AgIn2AsS2 (space group Cm, No. 8) / r²SCAN+rVV10 / net spin moment: 0.00 Bohr magnetons per atom
cubic Laves phase YNi2(110) on cubic Ge(110) / r²SCAN+rVV10 / closest atomic contact across the interface: 2.21 Å / interfacial dipole shift: -0.519 eV
kyanite-type Al2GeO5, Co atom occupying an Al lattice site, 2i Wyckoff site with reduced coordinates (0.04, 0.32, 0.3) / r²SCAN with HSE06 band edges / 0–0 transition energy for electron capture starting from charge state +1: 4.60 eV / reorganisation energy λ for electron capture by a centre of charge +1: 0.72 eV / average phonon energy ⟨ħω⟩ for electron trapping at a defect of charge +1: 90 meV / Huang–Rhys factor (lower bound) for electron capture in the +1 charge state: 8.0 / classical electron capture barrier ΔE_b (initial charge +1): 5.24 eV / emission peak energy for radiative electron capture in charge state +1: 3.88 eV
CuSbSe (space group P2_13, No. 198) / DFT-r2SCAN / spectral position of the reflectivity minimum: 560 nm / dip reflectance: 48 %
Hg4In5Te (space group C2/m) / r²SCAN+rVV10 / net spin moment: 0.00 Bohr magnetons per atom
NbTeSe (space group P3m1) / r²SCAN+rVV10 / ħω_p (intraband, unscreened): 3.74 eV / lowest unscreened intraband plasma energy over electric-field directions: 2.32 eV / lowest plasmon energy: 19.38 eV / solar absorptance α_s (opaque): 56 % / visible light transmission (VLT) through a 10 nm film: 52 % / spectral width of the indefinite-permittivity range: 0.00 eV
a-SiO2/largely crystalline HfO2 with a mixed GaO_x–SrO_x layer (50% Ga, 50% Sr) / r²SCAN with HSE06's opening (remark: a learned potential made the glass) / theoretical VBM-to-CBM gap of the slab: 4.767 eV
Mg2TeSe (space group P4/mmm) / DFT-r2SCAN / average volume per atom: 23.5 Å3/atom
cubic CeO2(111) with an ε-GaSe(0001) overlayer / r²SCAN+rVV10 with HSE06 band edges / ΔE_v (GaSe relative to CeO2): 1.31 eV / ΔE_c (GaSe relative to CeO2): -0.39 eV
SrP3 (space group C2/m, No. 12), Si atom occupying a P lattice site, most favourable growth environment for this defect, position 4i, (x, y, z) = (0.42, 0, 0.13) / r²SCAN with HSE06 band edges / formation energy with the Fermi level at midgap: 0.83 eV
CaMg5Bi4 (space group P-3m1) / r²SCAN and r²SCAN+rVV10 / static dielectric constant: 22.8
In7AlAs8 (space group F-43m, No. 216), As-on-In antisite defect, 4a site, fractional coordinates 0, 0, 0, growth limit where the defect forms most readily / r²SCAN+rVV10 with HSE06 band edges (remark: further charges may be stable) / formation energy with the Fermi level at midgap: 1.00 eV
I4/mmm Ba2SnO4(001) on Pm-3m KMgF3(100) / r²SCAN+rVV10 / work of separation per unit area: 1.90 J/m² / closest atomic contact across the interface: 2.02 Å / interfacial dipole shift: -1.25 eV
BaScBi (space group I4/mmm, No. 139) / r²SCAN+rVV10 / per-atom electron population of the occupied Bi(6p) states: 4.5 / centre of gravity of the occupied Bi 6p states with respect to the Fermi energy: -2.71 eV
Ca2GaNbO6 (space group C2/m, No. 12), n-type carriers / r²SCAN+SOC / thermopower at 900 K for a doping level of 1e+18 cm⁻³: -804 μV K⁻¹ / thermopower at 900 K for a doping level of 1e+19 cm⁻³: -606 μV K⁻¹ / thermopower at 900 K for a doping level of 1e+20 cm⁻³: -409 μV K⁻¹ / thermopower at 900 K for a doping level of 1e+21 cm⁻³: -222 μV K⁻¹
CoIr3 (space group Cmmm, No. 65) / r²SCAN+SOC / magnetocrystalline anisotropy energy per unit volume: 7.71 MJ/m³ / magnetocrystalline anisotropy energy: 2.6 meV per magnetic atom
CaIn2Ge2 (space group P-3m1, No. 164), (11-20) surface plane, d_slab = 8.9 Å / DFT-PBEsol / surface energy: 0.71 J/m²
YRu2 (space group Fd-3m, No. 227) / DFT-r2SCAN / formation energy per atom: -0.29 eV/atom
Sr2Cu(SeO3)3 (space group P-1, No. 2) / DFT-r2SCAN / hole mass 13° off the a-axis: 17 m0 / m_h* (37° from c*): 28 m0
Mn15Co (space group Cmmm), on the lattice of V15Co / DFT-PBEsol (remark: doubtful) / theoretical band gap: 0.00 eV
ZnAl2GeN4 (space group Pmn2_1, No. 31) / a calculation of effective masses (r²SCAN on HSE06's structure, without spin-orbit coupling) / energy separation between the CBM and the opposite-spin conduction band edge: 0.00 eV / energy of the next band above the CBM at the same k-point, relative to the CBM: 2.22 eV / minimum splitting between the top two valence bands near the VBM: 0.01 eV / minimum eigenvalue of the hole effective-mass tensor: 0.82 m0 / m_h* along the heaviest direction: 7.17 m0 / depth of the highest opposite-spin valence state below the valence band maximum: 0.00 eV
CaMgAsI (space group R-3m, No. 166) / r²SCAN+rVV10 / hole eff. mass (ab plane): 0.85 m0 / effective mass of holes in the c direction: 16 m0
Be2SiS4 (space group I-4) / r²SCAN+rVV10 with the gap of HSE06, with independent particles / max. principal optical refractive index extrapolated to zero photon energy: 2.32 / effective single-oscillator energy: 7.8 eV
Cd4CoCu3 (space group P4/mmm, No. 123) / HSEsol / net spin moment: 0.24 Bohr magnetons per atom